First-principles data

We ran r²SCAN+rVV10 on GdFeSc30Te16Se32 [Fmm2] and found that its unit-cell volume is 8522 Å³, its number of atoms in the cell is 320 and its volume per atom is 26.63 Å³.
When NaCl-type lanthanum monoselenide is calculated with WC, the unit-cell volume is 222.4 Å³ and the number of atoms in the cell is 8.
When Tl2Ba5F12 [R-3m] is calculated with r²SCAN+rVV10, the unit-cell volume (hexagonal axes, Z = 3) is 1175 Å³.
When Mo₅Cu [C2/m] is calculated with MACE-MPA-0 (machine-learned potential), the unit-cell volume is 185.9 Å³ and the number of formula units Z is 2.
We ran r²SCAN+rVV10 on K₂NH₂ [C2] and found that its unit-cell volume is 262.8 Å³ and its number of formula units Z is 2.
We ran DFT-PBEsol on YScTa₂Ir₄P₄ [Pm] and found that its unit-cell volume (Z = 1) is 211.2 Å³.
When LaIrPt [Imma] is calculated with r²SCAN+rVV10, the unit-cell volume is 230.0 Å³ and the number of atoms in the cell is 12.
We ran DFT-r2SCAN on Mn5Co [Amm2] and found that its unit-cell volume is 123.5 Å³ and its number of atoms in the cell is 12.
We ran DFT-r2SCAN on chalcopyrite LiInS2 [I-42d] and found that its unit-cell volume (16 atoms) is 365.3 Å³ and its volume per atom is 22.83 Å³.
We ran DFT-r2SCAN on MgRu₈Ga₂₃ [Cm] and found that its unit-cell volume is 1126 Å³, its number of atoms in the cell is 64 and its volume per atom is 17.59 Å³.
We ran DFT-r2SCAN on Ta₈Mo [I4/mmm] and found that its unit-cell volume (Z = 2) is 319.1 Å³.
We ran DFT-r2SCAN on Ni₂BiSb [P6̄m2] and found that its unit-cell volume is 72.76 Å³, its number of formula units Z is 1 and its volume per atom is 18.19 Å³.
When PbCd₅Se₆ [C2/m] is calculated with r²SCAN+rVV10, the unit-cell volume (24 atoms) is 565.8 Å³ and the volume per atom is 23.57 Å³.
When ScMg2 [P6/mmm] is calculated with DFT-r2SCAN, the unit-cell volume is 70.20 Å³ and the number of formula units Z is 1.
When CaYMgTaO₆ [Pc] is calculated with DFT-r2SCAN, the unit-cell volume (Z = 2) is 235.6 Å³.
When Ti₃Mo₃Ge₂Si [P6̄2m] is calculated with r²SCAN-L, the unit-cell volume is 139.7 Å³, the number of formula units Z is 1 and the volume per atom is 15.52 Å³.
We ran PET-OMat-S (machine-learned potential) on TiNbAl₆ [C2/m] and found that its unit-cell volume (16 atoms) is 255.2 Å³.
We ran optB86b-vdW on Pr₂Te₄O₁₁ [C2/c] and found that its unit-cell volume (Z = 4) is 1048 Å³.
When La₂HfIr₄Ge₃ [P4̄m2] is calculated with DFT-r2SCAN, the unit-cell volume (10 atoms) is 193.6 Å³.
When RhPCl₂ [P3m1] is calculated with r²SCAN+D3(BJ), the unit-cell volume (Z = 1) is 78.78 Å³.
We ran vdW-DF on MgO (magnesia) [Fm3̄m] and found that its unit-cell volume (Z = 4) is 79.86 Å³.
When BaSc₂HfO₆ [P4/mmm] is calculated with DFT-PBEsol, the unit-cell volume is 126.4 Å³ and the number of formula units Z is 1.
When CuCd(SeO₃)₂ [P2₁/c] is calculated with B3LYP, the unit-cell volume (Z = 4) is 651.6 Å³.
We ran CHGNet 0.3.0 (machine-learned potential) on NdSF [P4/nmm] and found that its unit-cell volume is 109.3 Å³, its number of atoms in the cell is 6 and its volume per atom is 18.21 Å³.
When In₃ZrCl₇ [Cm] is calculated with r²SCAN+rVV10, the unit-cell volume is 673.2 Å³ and the number of atoms in the cell is 22.
When ZrCo₆Si₂Ge₄ [P6̄m2] is calculated with DFT (LDA), the unit-cell volume is 157.0 Å³, the number of formula units Z is 1 and the volume per atom is 12.08 Å³.
When Ga₂Te₄S [C2/m] is calculated with SevenNet-0+D3(BJ) (machine-learned potential), the unit-cell volume (14 atoms) is 410.5 Å³ and the volume per atom is 29.32 Å³.
When LaAu₂ZnGa [I4̄m2] is calculated with DFT-PBEsol, the unit-cell volume (Z = 2) is 204.9 Å³.
When GaAl₅P₄As₂ [Cm] is calculated with DFT-r2SCAN, the unit-cell volume is 509.4 Å³, the number of atoms in the cell is 24 and the volume per atom is 21.22 Å³.
We ran PET-MAD-S 1.6 (machine-learned potential) on GaBNSb [Pmm2] and found that its unit-cell volume (Z = 1) is 70.45 Å³.
We ran PET-OMAD-S+D3(BJ) (machine-learned potential) on γ-TaNO and found that its unit-cell volume is 317.6 Å³ and its number of formula units Z is 8.
We ran DFT-PBEsol on HfTi₂VS₈ [P2/m] and found that its unit-cell volume (Z = 1) is 219.8 Å³.